DFT results

Task: estimate the r2SCAN result for a dilute Al solute in NbAs (I41md) (remark: it replaces As).
Answer: ΔH_soln (at solute saturation) 1.87 eV and volume change 2.2 Å³ per solute atom

Task: estimate the r2SCAN result for a dilute solid solution of copper in AuCaIn2 (Cmcm, orthorhombic) (remark: it replaces Au).
Answer: ΔH_soln (at solute saturation) 0.20 eV and volume change -5.0 Å³ per solute atom

Q: What does r2SCAN give for a dilute Mn solute in Ti2AlC MAX phase (P63/mmc) (remark: it replaces Al)?
A: The ΔH_soln (at solute saturation) is 0.74 eV, the volume change is -0.3 Å³ per solute atom and the solute magnetic moment is 4.1 Bohr magnetons.

Task: estimate the r2SCAN result for a dilute solid solution of tin in WC-type molybdenum mononitride (P-6m2, hexagonal) (remark: it replaces Mo).
Answer: ΔH_soln (at solute saturation) 3.45 eV and volume change 7.1 Å³ per solute atom

Q: What does r2SCAN give for a dilute Bi solute in L10 MnIr (P4/mmm) (remark: it replaces Ir)?
A: The ΔH_soln (at solute saturation) is 1.55 eV and the volume change is 12.9 Å³ per solute atom.

Task: estimate the r2SCAN result for a dilute P solute in CoSn (P6/mmm) (remark: it replaces Sn).
Answer: ΔH_soln (at solute saturation) 1.49 eV and volume change -10.7 Å³ per solute atom

Task: estimate the r2SCAN result for a dilute solid solution of sulfur in Al4Sr (I4/mmm, tetragonal) (remark: it replaces Al).
Answer: ΔH_soln (at solute saturation) 2.77 eV, volume change 6.4 Å³ per solute atom and strongest solute–vacancy binding energy among neighboring sites 0.69 eV

Q: What does r2SCAN give for a dilute solid solution of strontium in purple plague (AuAl2) (Fm-3m, cubic) (remark: it replaces Al)?
A: The ΔH_soln (at solute saturation) is 2.84 eV, the volume change is 23.2 Å³ per solute atom and the strongest solute–vacancy binding energy among neighboring sites is 1.32 eV.

Q: What does r2SCAN give for a dilute solid solution of copper in B2CoIr5Mg2 (P4/mbm, tetragonal) (remark: it replaces Co)?
A: The ΔH_soln (at solute saturation) is -0.04 eV and the volume change is -0.4 Å³ per solute atom.

Task: estimate the r2SCAN result for a dilute solid solution of indium in CuSn2Sr (Cmcm, orthorhombic) (remark: it replaces Sn).
Answer: ΔH_soln (at solute saturation) 0.07 eV and volume change -0.7 Å³ per solute atom

Q: What does r2SCAN give for a dilute solid solution of arsenic in ordered NiGe0.5Si0.5 (P21/m, monoclinic) (remark: it replaces Si)?
A: The ΔH_soln (at solute saturation) is 0.23 eV and the volume change is 3.7 Å³ per solute atom.

Q: What does r²SCAN+rVV10 give for a dilute solid solution of silicon in BiCuSr (P63/mmc, hexagonal) (remark: it replaces Bi)?
A: The ΔH_soln (at solute saturation) is 0.81 eV and the volume change is -16.6 Å³ per solute atom.

Task: estimate the r2SCAN result for a dilute Mn solute in NbS (P-6m2) (remark: it replaces Nb).
Answer: ΔH_soln (at solute saturation) 0.40 eV, volume change 0.7 Å³ per solute atom and solute magnetic moment 3.9 Bohr magnetons

Q: What does r2SCAN give for a dilute Zr solute in Nb5GaSn2 (I4/mcm) (remark: it replaces Nb)?
A: The ΔH_soln (at solute saturation) is 0.26 eV and the volume change is 4.6 Å³ per solute atom.

Q: What does r2SCAN give for a dilute solid solution of niobium in CCr2V (Cmcm, orthorhombic) (remark: it replaces V)?
A: The ΔH_soln (at solute saturation) is 0.49 eV and the volume change is 4.6 Å³ per solute atom.

Q: What does r2SCAN give for a dilute solid solution of phosphorus in B2Nb3 (P4/mbm, tetragonal) (remark: it replaces B)?
A: The ΔH_soln (at solute saturation) is 0.80 eV and the volume change is 6.4 Å³ per solute atom.